First-principles data

CsCl-type NiAl | GGA-PBEsol | conventional cell volume (2 atoms): 23.43 Å³ | volume per atom: 11.72 Å³
TaNi5 (space group Cmmm) | r²SCAN | conventional cell volume (Z = 2): 137.9 Å³ | volume per atom: 11.49 Å³
Ni9ZnBi2 (space group P4/mmm, tetragonal) | MS0 (remark: doubtful) | conventional cell volume (Z = 1): 151.4 Å³ | volume per atom: 12.62 Å³
t-Te | PBE+D3(BJ) | conventional cell volume: 95.38 Å³ | number of atoms in the cell: 3 | volume per atom: 31.79 Å³
CaSb2TiO6 (space group R3, rhombohedral) | GGA-PBEsol | conventional cell volume (hexagonal axes, Z = 3): 432.7 Å³
Tl5Pu3O12 (space group P-62m) | r2SCAN+U | conventional cell volume: 368.2 Å³ | number of atoms in the cell: 20
ReSSe (space group P63mc, hexagonal) | PBE+D3(BJ) | conventional cell volume (Z = 2): 106.9 Å³
LuMn6Sn4Ge2 (space group P6/mmm) | r²SCAN | conventional cell volume: 228.8 Å³ | number of atoms in the cell: 13
CuHgAl4 (space group P4/mmm, tetragonal) | DFT-LDA | conventional cell volume: 103.8 Å³ | number of formula units Z: 1
NiSb2 (space group Pnnm, orthorhombic) | r2SCAN+rVV10 | conventional cell volume (Z = 2): 125.2 Å³ | volume per atom: 20.86 Å³
AlBN2 (space group Cm) | GGA-PBE | conventional cell volume (16 atoms): 141.4 Å³
Rh2AuZn3 (space group Cmmm, orthorhombic) | r²SCAN | conventional cell volume (Z = 2): 167.3 Å³
IrRh3 (space group Pmmm, orthorhombic) | r²SCAN | conventional cell volume (4 atoms): 55.32 Å³ | volume per atom: 13.83 Å³
Cs2PtF6 (space group Fm-3m, cubic) | r²SCAN | conventional cell volume (36 atoms): 737.6 Å³
AgZn3GaS5 (space group C2221) | r²SCAN | conventional cell volume (Z = 4): 812.4 Å³ | volume per atom: 20.31 Å³
W2S3Se (space group P3m1, trigonal) | PBE+D3(BJ) | conventional cell volume: 107.9 Å³ | number of formula units Z: 1
monoclinic GaTe (space group C2/m, monoclinic) | GGA-PBE | conventional cell volume: 827.3 Å³ | number of atoms in the cell: 24 | volume per atom: 34.47 Å³
IrB (space group Cmcm, orthorhombic) | DFT-LDA | conventional cell volume (8 atoms): 87.34 Å³ | volume per atom: 10.92 Å³
Ba5InSi2 (space group I4/mcm) | r²SCAN | conventional cell volume (Z = 4): 1305 Å³
TiNbCN (space group P4/mmm, tetragonal) | PET-OMAD-S (machine-learned potential) | conventional cell volume (Z = 1): 41.05 Å³
fcc Al | PET-MAD-S 1.6 (machine-learned potential) | conventional cell volume (4 atoms): 63.71 Å³
Sn3S2Se (space group P-3m1, trigonal) | DFT-LDA | conventional cell volume: 143.6 Å³ | number of formula units Z: 1
ZnInAsSe (space group Pmn21, orthorhombic) | r²SCAN | conventional cell volume: 205.0 Å³ | number of atoms in the cell: 8
In6AlAs6P (space group R3m) | GGA-PBEsol | conventional cell volume (hexagonal axes): 1135 Å³ | number of formula units Z: 3